Calculations on trigonal Mo1 Ru3 (space group P3m1) with DFT (r2SCAN) yield a volume of the conventional unit cell (Z = 4) of 225.5 Å³.
With DFT-PBE, we obtain for orthorhombic O6 Si2 Sn1 (space group C222) a volume of the unit cell (18 atoms) of 296.6 Å³.
Calculations on orthorhombic Fe1 N4 Ta1 (space group P2₁2₁2) with PET-OMat-S (machine-learned potential) yield a cell volume of 109.4 Å³ and a number of atoms in the cell of 12.
With MACE-MPA-0 (machine-learned potential), we obtain for Na2GeO3 (space group Cmc21) a volume of the conventional unit cell of 347.4 Å³ and a number of formula units Z of 4.